Calculated properties

r2SCAN gives the neutral point defect V_Zn in MgZnSi2As4 [I-4] (zinc-rich environment) a defect formation energy of 2.78 eV.

HSE06 predicts that the neutral point defect V_Sc (site 1 of 2) in Sc2In3GaN6 [Pm] (relative to the pure elements, supercell of 24 atoms) (remark: doubtful: it includes the strain energy of another functional's geometry) has a defect formation energy of 10.27 eV.

r2SCAN gives the neutral point defect V_Pd in YPd2Si2 [I4/mmm] (palladium-rich environment) a defect formation energy of 1.98 eV.

r2SCAN+U gives the neutral point defect Vac_Sr in SrV3O7 [Pmmn] (strontium-rich environment) a defect formation energy of 7.14 eV.

r2SCAN gives the neutral point defect V_Ti in titanium diantimonide [I4/mcm] (titanium-rich environment) a defect formation energy of 2.20 eV.

r2SCAN predicts that the neutral point defect V_Ga in Ga3AlN4 [P-43m] (gallium-rich environment) has a defect formation energy of 7.41 eV.

r2SCAN predicts that the neutral point defect V_O in 3R-AgRhO2 (oxygen-rich environment) has a defect formation energy of 2.75 eV.

MACE-MPA-0 (machine-learned potential) predicts that the neutral point defect V_Cd (site 1 of 2) in MgCd2Zn4S7 [Cm] (relative to the pure elements, supercell of 28 atoms) has a defect formation energy of 3.38 eV.

PBEsol predicts that a neutral Li interstitial in perovskite CsCaH3 [Pm-3m] (40-atom cell, from the pure elements) (remark: doubtful) has a defect formation energy of 0.93 eV.

PBEsol predicts that the neutral point defect V_La (next to 3 As, 1 Sb and 2 Te) in La4SbAs2Te [P2/m] (relative to the pure elements, supercell of 32 atoms) has a defect formation energy of 4.20 eV.

HSE06 predicts that the neutral point defect V_Ta in TaZnAl2 [P4/mmm] (relative to the pure elements, supercell of 32 atoms) (remark: doubtful: it includes the strain energy of another functional's geometry) has a defect formation energy of -0.36 eV.

HSE06 predicts that the neutral point defect V_Bi in In2BiSbTe4 [P2/m] (relative to the pure elements, supercell of 32 atoms) (remark: doubtful: it includes the strain energy of another functional's geometry) has a defect formation energy of 0.55 eV.